First-principles data

Q: What does r²SCAN+rVV10 give for PdF4 [#64]?
A: The energy above hull is 77 meV/atom, the cohesive energy is 2.91 eV/atom, the states at Fermi level is 0.39 per eV per atom, the unenhanced Sommerfeld coefficient is 4.55 mJ/(mol K²) and the density is 5.21 g/cm³.

Q: What does DFT-r2SCAN give for Ag6IrF12 [#148]?
A: The vibrational entropy (50 K) is 104 J/(mol K), the vibrational entropy (100 K) is 256 J/(mol K), the vibrational entropy (200 K) is 492 J/(mol K), the vibrational entropy (298 K) is 657 J/(mol K), the vibrational entropy (600 K) is 971 J/(mol K) and the vibrational entropy (1000 K) is 1210 J/(mol K).

Q: What does DFT-r2SCAN give for AgCo2Se4 [#227]?
A: The energy above hull is 5 meV/atom, the cohesive energy is 3.49 eV/atom, the states at Fermi level is 0.47 per eV per atom, the unenhanced Sommerfeld coefficient is 7.70 mJ/(mol K²) and the density is 6.72 g/cm³.

Q: What does DFT-r2SCAN give for La3MgAl2O9 [#164]?
A: The energy above hull is 77 meV/atom, the cohesive energy is 6.44 eV/atom, the states at Fermi level is 0.42 per eV per atom, the unenhanced Sommerfeld coefficient is 14.8 mJ/(mol K²) and the density is 6.30 g/cm³.